r2SCAN meta-GGA gives Al3AuZr12 in P4/mmm, tetragonal an E_above_hull of 22 meV/atom, a crystal binding energy relative to isolated atoms of 5.46 eV/atom, a Fermi-level density of states of 0.83 per eV per atom, a bare electronic specific heat coefficient γ of 31.4 mJ/(mol K²), a crystallographic density Dx of 6.81 g cm⁻³ and a DFT+SOC formation energy of -0.310 eV/atom.
r2SCAN meta-GGA predicts that MoZrSi in Pmmn, orthorhombic has an E_above_hull of 77 meV/atom, a crystal binding energy relative to isolated atoms of 6.01 eV/atom, a Fermi-level density of states of 0.49 per eV per atom, a bare electronic specific heat coefficient γ of 3.48 mJ/(mol K²) and a crystallographic density Dx of 6.99 g cm⁻³.